[r2SCAN meta-GGA] Ba₂RuH₆ (Fm3̄m, no. 225), (331) slab, top layer 2 H, then BaH: filled surface states above valence top = 0.39 eV, tensile surface stress averaged over directions = 0.7 N/m
[r²SCAN+rVV10] Sm(NH₂SO₃)₃·H₂O (P1̄, no. 2), (100) slab, top layer a half-occupied layer of O, then O (remark: 4f levels left out): filled surface states above valence top = 0.26 eV, tensile surface stress averaged over directions = 0.6 N/m
[r2SCAN meta-GGA] cesium chromate (Cs₂CrO₄) (Pnma, no. 62), (001) slab, top layer Cs, then 2 O: filled surface states above valence top = 0.11 eV, tensile surface stress averaged over directions = 0.1 N/m
[r2SCAN meta-GGA] Na3GaB4O9 (P21/m), (100) surface, ending in Na over 2 O: filled surface states above valence top = 0.18 eV, empty surface states below conduction bottom = 0.22 eV, tensile surface stress averaged over directions = 0.2 N/m